Computed values

cubic Sc$_{11}$Os$_4$ in Fm-3m
functional: r2SCAN
second-order elastic constant C$_{11}$: 157 GPa
second-order elastic constant C$_{12}$: 82.7 GPa
second-order elastic constant C$_{44}$: 27.2 GPa

NaAuC2 in P4/mmm
functional: r2SCAN
second-order elastic constant C$_{11}$: 43.7 GPa
second-order elastic constant C$_{12}$: 14.5 GPa
second-order elastic constant C$_{13}$: 4.7 GPa
second-order elastic constant C$_{33}$: 551 GPa
second-order elastic constant C$_{44}$: 2.6 GPa
second-order elastic constant C$_{66}$: 15.9 GPa

Sr3Ga3Si in C2/m
functional: r2SCAN
C$_{abs}$/V of a small sphere in water (400–700 nm): 17 μm²/μm³
C$_{abs}$/V of a small sphere in water (700–1350 nm): 6.2 μm²/μm³

monoclinic Mo$_2$OCl$_8$ in C2/m
functional: r2SCAN+U+rVV10
formation energy relative to the convex hull: 50 meV/atom
theoretical density: 2.89 g cm⁻³

orthorhombic Sc$_6$IrGa$_5$ in Cmmm
functional: r2SCAN
spectral width of the hyperbolic regime: 0.00 eV
average imaginary part of the interband relative permittivity (800–2500 nm): 40

K2Ca(CO3)2 in R-3m
functional: r2SCAN+SOC
spin-orbit-induced spin splitting in the valence band: 0.00 meV
α (VB spin splitting): 0.00 eV Å
conduction-electron spin splitting: 0.00 meV
spin-splitting coefficient α for conduction electrons: 0.00 eV Å

tetragonal Bi$_4$Po$_2$O$_9$Br$_2$ in P4mm
functional: r2SCAN+rVV10
per-atom electron population of the occupied Bi(6s) states: 1.8
mean energy of the filled bismuth 6s states measured from the valence band edge: -8.02 eV
per-atom electron population of the occupied Bi(6p) states: 1.3
mean energy of the filled bismuth 6p states measured from the valence band edge: -3.40 eV
per-atom electron population of the occupied Po(6p) states: 1.8
mean energy of the filled polonium 6p states measured from the valence band edge: -4.23 eV

trigonal SnB$_2$O$_3$F$_2$ in P31m, interstitial H
functional: r2SCAN+rVV10 with HSE06 band edges
remark: further charges may be stable
charge-state transition level (+/-) referenced to the VBM: 3.32 eV
charge-state transition level (+/-) under the CBM: 2.49 eV

orthorhombic ScGeTe$_4$ in Cmc2$_1$, 2D form, 2 layers thick
functional: r2SCAN+rVV10
cleavage energy: 0.4 J/m²

hexagonal ordered Ba$_{0.5}$Ca$_{0.5}$As in P-6m2
functional: HSE06
computed lowest direct band-gap energy E$_{dir}$: 1.116 eV

tetragonal MoRuAu in I4mm
functional: r2SCAN
ΔH$_f$: 0.2 eV atom⁻¹

cubic SrRuO3 in Pm-3m, (221) surface, ending in half a plane of RuO2 over SrO
functional: r2SCAN
mean in-plane tensile surface stress: 0.1 N/m

orthorhombic YMg$_3$Pt$_2$ in Pmc2$_1$
functional: r2SCAN
ε″ (interband, 3 eV): 8.5
ε″ (interband, 5 eV): 5.0

orthorhombic MnAuSe$_2$ in Ibam
functional: r2SCAN+SOC
Mn orbital moment for magnetization along the a axis: 0.037 μ_B

orthorhombic HZnOF in Pnma
functional: HSE06
ΔH$_f$: -1.7 eV atom⁻¹

orthorhombic CsLi$_2$Br$_2$Cl in Cmcm
functional: r2SCAN+rVV10
electron effective mass along the a axis: 0.39 m_0
effective mass of electrons along the crystallographic b axis: 0.39 m_0
c-axis electron effective mass: 0.42 m_0